First-principles data

PBEsol predicts that Sr4MgO5 (I4/m) has a cell volume V (20 atoms) of 310.1 Å³.

r2SCAN+U predicts that Sr2CuAs2O8 (C2/m, #12) has a cell volume V of 400.1 Å³, a number of atoms in the cell of 26 and a volume per atom of 15.39 Å³.

r²SCAN gives AlGaIn3P5 (Cm, #8) a cell volume V of 469.1 Å³ and a number of formula units Z of 2.

r²SCAN predicts that Ca4P2Se (Pnma, #62) has a cell volume V (Z = 4) of 764.4 Å³ and a volume per atom of 27.30 Å³.

PBE0 gives thorianite (ThO2) a cell volume V of 174.0 Å³, a number of formula units Z of 4 and a volume per atom of 14.50 Å³.

rev-vdW-DF2 predicts that Zr2SeTe3 (Pm, #6) has a cell volume V (6 atoms) of 172.9 Å³.

r²SCAN gives Lu2TlAsSe2 (P-3m1, #164) a cell volume V of 158.0 Å³ and a number of formula units Z of 1.

Stillinger-Weber (force field) predicts that Hg3ZnS2Se2 (P3m1) has a cell volume V of 201.1 Å³, a number of atoms in the cell of 8 and a volume per atom of 25.13 Å³.

GFN1-xTB (tight binding) gives AlIn5N6 (Cm, #8) a cell volume V (Z = 2) of 395.3 Å³ and a volume per atom of 16.47 Å³.

LDA gives Pb2Pd (I4/mcm, #140) a cell volume V of 267.4 Å³, a number of atoms in the cell of 12 and a volume per atom of 22.28 Å³.

Stillinger-Weber (force field) predicts that CdZn5SeTe5 (P3m1) has a cell volume V (12 atoms) of 338.6 Å³.

r2SCAN+D4 gives BiPS4 (P-1) a cell volume V of 296.2 Å³ and a number of formula units Z of 2.

SevenNet-0 (machine-learned potential) gives AgIn2 (R3m) a cell volume V (hexagonal axes) of 212.3 Å³ and a number of atoms in the cell of 9.

r2SCANh gives Ca3Sn2O7 (Cmc21) a cell volume V (Z = 4) of 620.6 Å³.

PBEsol predicts that BaSe2 (C2/m, #12) has a cell volume V of 180.2 Å³, a number of atoms in the cell of 6 and a volume per atom of 30.03 Å³.

r²SCAN gives BiW4Ta (P4/nmm, #129) a cell volume V (12 atoms) of 228.7 Å³.